Computed values

Task: estimate the DFT (r2SCAN) result for BaPb(CO3)2 [Pmn21].
Answer: density 5.37 g/cm³, energy above competing phases 3 meV/atom and cohesive energy 5.68 eV/atom

Q: What does DFT (PBE) give for Sr3Co2O5Cl2 [Immm]?
A: The density is 4.61 g/cm³, the energy above competing phases is 56 meV/atom, the cohesive energy is 4.76 eV/atom and the states at Fermi level is 0.55 per eV per atom.

Q: What does DFT (r2SCAN) give for RbZnBe3F9 [No. 188]?
A: The density is 3.10 g/cm³, the energy above competing phases is -7 meV/atom and the cohesive energy is 4.82 eV/atom.

Task: estimate the DFT (PBE) result for K2InIO6 [No. 146].
Answer: density 4.18 g/cm³, energy above competing phases -5 meV/atom and cohesive energy 3.54 eV/atom

Q: What does DFT (PBE) give for TaBeBC [No. 164]?
A: The density is 10.02 g/cm³, the energy above competing phases is 9 meV/atom, the cohesive energy is 7.00 eV/atom and the states at Fermi level is 0.16 per eV per atom.

Task: estimate the DFT (r2SCAN) result for CdAlGeN3 [No. 9].
Answer: density 5.80 g/cm³, energy above competing phases -4 meV/atom and cohesive energy 4.44 eV/atom

Q: What does DFT (PBE) give for Y2NHCl2 [Ibam]?
A: The density is 4.21 g/cm³, the energy above competing phases is 43 meV/atom and the cohesive energy is 4.86 eV/atom.

Q: What does r²SCAN+rVV10 give for TlGeBr3 [Pnma]?
A: The density is 5.79 g/cm³, the energy above competing phases is -13 meV/atom and the cohesive energy is 2.92 eV/atom.

Task: estimate the r²SCAN+U result for Ni3O2(AsO4) [No. 2].
Answer: density 5.55 g/cm³ and states at Fermi level 0.06 per eV per atom

Q: What does DFT (PBE) give for Nb3Ni2Si3 [No. 63] (spin polarisation off)?
A: The density is 7.06 g/cm³, the cohesive energy is 6.24 eV/atom and the states at Fermi level is 0.51 per eV per atom.

Q: What does DFT (PBE) give for NdAl3(BO3)4 [R32]?
A: The density is 4.04 g/cm³ and the energy above competing phases is 6 meV/atom.
As measured, it has a density of 4.15 g/cm³ (huntite, from lattice constants).

Task: estimate the DFT (PBE) result for Mn2Rh4AlSi [No. 123].
Answer: density 8.83 g/cm³, energy above competing phases -23 meV/atom, cohesive energy 5.48 eV/atom and states at Fermi level 0.18 per eV per atom

Q: What does DFT (PBE) give for Lu6WO12 [No. 148]?
A: The density is 9.50 g/cm³, the energy above competing phases is -6 meV/atom and the cohesive energy is 7.01 eV/atom.

Task: estimate the DFT (r2SCAN) result for Pt5SnP [P4/mmm].
Answer: density 16.80 g/cm³, energy above competing phases 19 meV/atom, cohesive energy 5.42 eV/atom and states at Fermi level 0.33 per eV per atom

Q: What does r²SCAN+rVV10 give for BaRu2Sb2 [I4/mmm]?
A: The density is 8.04 g/cm³, the energy above competing phases is 58 meV/atom, the cohesive energy is 4.76 eV/atom and the states at Fermi level is 0.32 per eV per atom.

Q: What does DFT (r2SCAN) give for LaRhPb [No. 189]?
A: The density is 10.34 g/cm³, the energy above competing phases is -41 meV/atom, the cohesive energy is 4.82 eV/atom and the states at Fermi level is 0.94 per eV per atom.

Q: What does DFT (r2SCAN) give for NaGa2 [No. 191]?
A: The density is 4.44 g/cm³, the energy above competing phases is 67 meV/atom, the cohesive energy is 2.41 eV/atom and the states at Fermi level is 0.28 per eV per atom.

Task: estimate the vdW-DF3-opt2 result for InGeSe3 [P-31m].
Answer: density 5.50 g/cm³ and energy above competing phases -31 meV/atom

Q: What does DFT (r2SCAN) give for trizinc diborate [No. 2]?
A: The density is 4.10 g/cm³ and the cohesive energy is 5.13 eV/atom.

Q: What does DFT (r2SCAN) give for NaCrSe [No. 129]?
A: The density is 4.18 g/cm³, the energy above competing phases is 179 meV/atom, the cohesive energy is 3.10 eV/atom and the states at Fermi level is 0.03 per eV per atom.

Q: What does r²SCAN+U give for MnTe6O13 [No. 148]?
A: The density is 5.77 g/cm³ and the energy above competing phases is -1 meV/atom.

Q: What does DFT (r2SCAN) give for RbTlCa2F6 [No. 225]?
A: The density is 4.57 g/cm³, the energy above competing phases is 21 meV/atom and the cohesive energy is 4.72 eV/atom.

Q: What does DFT (r2SCAN) give for Cs3NaCoH6 [R-3m]?
A: The density is 3.11 g/cm³, the cohesive energy is 2.19 eV/atom and the states at Fermi level is 0.25 per eV per atom.

Task: estimate the DFT (r2SCAN) result for Cs3Na2In3Br12 [P-4m2].
Answer: density 4.23 g/cm³, energy above competing phases 27 meV/atom and cohesive energy 2.85 eV/atom

Task: estimate the DFT (PBE) result for Hf2PdSi [No. 38].
Answer: density 11.11 g/cm³, energy above competing phases 104 meV/atom, cohesive energy 5.98 eV/atom and states at Fermi level 0.83 per eV per atom

Task: estimate the DFT (r2SCAN) result for orthorhombic dicobalt phosphide.
Answer: density 7.78 g/cm³, energy above competing phases 56 meV/atom, cohesive energy 4.68 eV/atom and states at Fermi level 0.33 per eV per atom
In the lab, it shows a density of 7.55 g/cm³ (theoretical density).

Task: estimate the DFT (r2SCAN) result for strontium gallate [No. 62].
Answer: density 6.28 g/cm³, energy above competing phases 101 meV/atom and cohesive energy 5.05 eV/atom

Q: What does r²SCAN+U give for Cr3GeO6 [No. 149]?
A: The density is 4.88 g/cm³ and the energy above competing phases is 56 meV/atom.

Q: What does r²SCAN+rVV10 give for Li6Mg5In4Cl20 [No. 14]?
A: The density is 2.97 g/cm³, the energy above competing phases is 23 meV/atom and the cohesive energy is 3.48 eV/atom.

Q: What does r²SCAN+rVV10 give for CsLiBr2 [P4/nmm]?
A: The density is 3.85 g/cm³, the energy above competing phases is 1 meV/atom and the cohesive energy is 3.24 eV/atom.

Task: estimate the DFT (r2SCAN) result for Pd2AgH2 [P-3m1].
Answer: density 9.75 g/cm³, energy above competing phases 14 meV/atom and states at Fermi level 0.24 per eV per atom

Task: estimate the DFT (r2SCAN) result for TiRu3B [No. 221].
Answer: density 9.18 g/cm³, cohesive energy 6.29 eV/atom and states at Fermi level 0.41 per eV per atom